Calculated properties

r2SCAN+U run on Cu2FeIrO4 [P-3m1, #164] finished: principal component of the electric field gradient at the copper site = -7.86 ×10²¹ V/m², (V_xx − V_yy)/V_zz at the Cu site = 0.01, size of the Cu NMR quadrupolar coupling C_Q = 41.8 MHz, highest-frequency Cu NQR line = 20.9 MHz, principal component of the electric field gradient at the iron site = 4.46 ×10²¹ V/m², (V_xx − V_yy)/V_zz at the Fe site = 0.00
optB86b-vdW run on CoPtGe [F-43m, #216] (remark: without LO-TO splitting) finished: highest optical phonon frequency at Γ = 256 cm^-1
r²SCAN run on CaNi3PtB [P6/mmm, #191] finished: CIELAB lightness = 78, a* coordinate in CIELAB color space = 1, CIE 1976 b* coordinate = 3, C* value in CIELAB color space = 3
SevenNet-l3i5 (machine-learned potential) run on Co2RhNi3Cd6 [Immm, #71], fixed Co2RhNi3Zn6 cell finished: lowest q = 0 optical phonon frequency ν_opt (minus sign if imaginary) = 54.28 cm^-1
r²SCAN run on Sr2AcGaO5 [I4/mcm] finished: electron DOS effective mass = 0.37 m₀, N_c at room temperature = 5.7e+18 cm^-3, E_CB2 − E_CB1 = 1.12 eV, effective mass (holes) = 2.3 m₀, DOS effective mass m*_DOS (holes) = 10 m₀, effective density of states in the valence band at room temperature = 8.5e+20 cm^-3
r2SCAN+rVV10 run on PdIn24As7Se24 [P1, #1] finished: volume per atom = 29 Å³/atom
r²SCAN run on SrRu2GeP [I4mm] finished: average QTAIM charge of Sr = 1.40 e, average QTAIM charge of Ru = -0.35 e, average QTAIM charge of Ge = -0.16 e, average QTAIM charge of P = -0.55 e
r2SCAN+rVV10 run on 27R-SiC [R3m] finished: shear modulus G = 202 GPa, tensile modulus = 469 GPa [measured: SiC (alpha, P63mc): Young's modulus = 448 GPa (293 K); SiC (phase not stated): shear modulus = 181 GPa (sublimed, 3.157 g/cm3)]